r²SCAN gives a randomly substituted solid solution of Al3BiC3 (R-3m) (remark: The cell didn't keep the structure that is given, since its atoms moved up to 1.6 Å from their sites, so its values are those of a distorted form) an E_mix of 99.4 meV atom⁻¹, an interaction parameter of mixing Ω_mix of 0.928 eV per shared site, a calculated density of 5.50 g cm⁻³ and a (V − V_Vegard)/V_Vegard of 2.8 %.
PBEsol predicts that ZrHfRu2 (P4/mmm) has a K_0 of 206 GPa.
r2SCAN+rVV10 gives P6/mmm TaB2(0001) on Fddd RuGa2(001) a shortest nearest-neighbour distance across the interface of 2.54 Å and an interface dipole (ID) of 0.57 eV.
HISS predicts that VSb2 (I4/mcm) (-3% (110) biaxial strain) has a lowest ω_opt(Γ) (< 0 if imaginary) of 131.7 cm⁻¹.
r2SCAN+rVV10 predicts that Pm-3m VRh3(110) on a Fd-3m Lu2Sn2O7(110) substrate (remark: this method failed a lab check: work of separation) has a work of separation of 2.26 J/m2.
r²SCAN predicts that CdZnSeS (P3m1) (remark: signs depend on the cell's orientation) has a piezoelectric strain coefficient d15 of -7.2 pC/N, a piezoelectric strain coefficient d22 of 7.1 pC/N, a piezoelectric strain coefficient d31 of -1.5 pC/N and a piezoelectric strain coefficient d33 of 2.3 pC/N.
r²SCAN predicts that La5Ru2Pd (I4/mcm) (remark: elastically unstable) has a stiffness coefficient c11 of 75.0 GPa, a stiffness coefficient c12 of 51.6 GPa, a stiffness coefficient c13 of 38.9 GPa, a stiffness coefficient c33 of 59.9 GPa, a stiffness coefficient c44 of -6.7 GPa and a stiffness coefficient c66 of 10.9 GPa.
r²SCAN gives LaRh2IrGa4 (R-3m) a La 5d contribution to N(E_F) in states per eV per La atom of 0.48, a La 4f contribution to N(E_F) in states per eV per La atom of 0.071, a Rh 4d contribution to N(E_F) in states per eV per Rh atom of 0.31, an Ir 5d contribution to N(E_F) in states per eV per Ir atom of 0.28, a Ga 4s contribution to N(E_F) in states per eV per Ga atom of 0.012 and a Ga 4p contribution to N(E_F) in states per eV per Ga atom of 0.19.